Simulation summary

| formula | space group | theory | result |
|---|---|---|---|
| orthorhombic yttrium platinum germanide YPtGe | Pnma | r²SCAN | cell volume (12 atoms) 232.4 Å³ |
| monoclinic Ag-Au-Cu compound Ag4Au5Cu | P2/m | EAM (force field) | cell volume (Z = 1) 163.3 Å³ |
| CsPrCuTe3 | Cmcm | optB86b-vdW | cell volume 856.6 Å³; number of formula units Z 4 |
| In2Si2O7 | C2/m | r²SCAN | cell volume 263.7 Å³; number of formula units Z 2 |
| tetragonal ThPSe | P4/nmm | r²SCAN+rVV10 | cell volume 139.0 Å³; number of formula units Z 2 |
| LiPbScO4 | Imma | r²SCAN | cell volume (Z = 4) 366.5 Å³; volume per atom 13.09 Å³ |
| CoB | Cmcm | r²SCAN | cell volume 61.00 Å³; number of formula units Z 4 |
| trigonal SnGeSi2O8 | P3 | rigid-ion Morse (force field) | cell volume 239.0 Å³; number of formula units Z 1 |
| monoclinic La-Cd-Sn compound La3Cd2Sn4 | C2/m | PET-OMAD-S (machine-learned potential) | cell volume 508.4 Å³; number of atoms in the cell 18 |
| monoclinic lanthanum lutetium sulfide LaLuS3 | C2/m | MACE-MPA-0 (machine-learned potential) | cell volume 495.2 Å³; number of atoms in the cell 20; volume per atom 24.76 Å³ |
| tetragonal lithium gallium oxide LiGaO2 | P4mm | rev-vdW-DF2 | cell volume (4 atoms) 54.31 Å³ |
| tetragonal rubidium lanthanum hafnium oxide RbLaHf2O6 | P4/mmm | r²SCAN+rVV10 | cell volume 138.8 Å³; number of atoms in the cell 10 |
| tetragonal Ag-Cu-Sn compound AgCu2Sn | P4mm | r²SCAN | cell volume (Z = 1) 65.04 Å³ |
| orthorhombic La-Ni-In compound LaNi3In6 | Pmmn | r²SCAN | cell volume 402.6 Å³; number of atoms in the cell 20; volume per atom 20.13 Å³ |
| FeCuC5N6O | I4mm | HSE06 | cell volume (Z = 2) 555.9 Å³; volume per atom 19.85 Å³ |
| orthorhombic Pd-Cu-Zn compound PdCuZn | Cmmm | r²SCAN | cell volume (12 atoms) 158.5 Å³; volume per atom 13.21 Å³ |
| monoclinic cesium titanium vanadium fluoride Cs4TiVF10 | C2/m | PBEsol | cell volume 648.6 Å³; number of atoms in the cell 32; volume per atom 20.27 Å³ |
| Heusler SnPd2Y | - | LDA | cell volume 291.4 Å³; number of formula units Z 4; volume per atom 18.21 Å³ |
| monoclinic AgNCO | P21/m | r²SCAN+D3(BJ) | cell volume 112.7 Å³; number of formula units Z 2; volume per atom 14.09 Å³ |
| Cs2ThI2Br4 | C2/m | r²SCAN | cell volume (18 atoms) 776.9 Å³; volume per atom 43.16 Å³ |
| orthorhombic strontium gallium phosphide Sr4GaP | Cmmm | r²SCAN | cell volume (12 atoms) 506.6 Å³ |
| tetragonal aluminum iron nickel carbide AlFeNi2C | P4/mmm | r²SCAN | cell volume (Z = 1) 52.97 Å³ |
| monoclinic magnesium cobalt oxide MgCo2O3 | C2/m | PBEsol | cell volume 219.7 Å³; number of formula units Z 4; volume per atom 9.155 Å³ |
| tetragonal Ti-Mn compound TiMn2 | I4/mmm | HSE06 | cell volume 72.56 Å³; number of formula units Z 2; volume per atom 12.09 Å³ |